Computed values

According to r2SCAN with the coupling to phonons, Ti<sub>2</sub>Nb<sub>4</sub>O (C2/m) (spin-orbit: if heavy) has a Sommerfeld coefficient γ in r2SCAN, with any correction for spin-orbit coupling of 35.77 mJ/(mol K²).
At the r2SCAN with the coupling to phonons level, SrCu<sub>3</sub>Si<sub>2</sub> (P6/mmm) (spin-orbit: if heavy) shows a Sommerfeld coefficient γ in r2SCAN, with any correction for spin-orbit coupling of 7.94 mJ/(mol K²).
According to r2SCAN with the coupling to phonons, SrPdIn4 (Cmcm) has a Sommerfeld coefficient γ in r2SCAN, with any correction for spin-orbit coupling of 7.23 mJ/(mol K²).